orthorhombic Ca2 Cu4 La1 Si4 (Immm)
functional: DFT (r2SCAN)
g(EF): 0.41 per eV per atom

tetragonal Ag1 In5 Mg4 (P4/mmm)
functional: DFT (r2SCAN)
g(EF): 0.33 per eV per atom

tetragonal Ga4 Ir1 La2 Pt3 (P-4m2)
functional: DFT (r2SCAN)
g(EF): 0.65 per eV per atom

tetragonal Ac4 Ce1 N5 (I4)
functional: DFT (r2SCAN)
g(EF): 0.38 per eV per atom

LaAuSn2 (Immm)
functional: DFT (r2SCAN)
g(EF): 0.37 per eV per atom

hexagonal Ir1 Nb3 Te6 (P6_322)
functional: DFT (r2SCAN)
g(EF): 0.50 per eV per atom

cubic Ge6 Rh7 Zr4 (Im-3m)
functional: DFT (r2SCAN)
g(EF): 0.31 per eV per atom

orthorhombic Co1 Cu1 S4 Ti1 (Imma)
functional: DFT (r2SCAN)
g(EF): 0.034 per eV per atom